Y4Ge2Br3Cl in Cm | PET-MAD-S 1.6+D3(BJ) (machine-learned potential) | unit cell volume (20 atoms) 561.3 Å³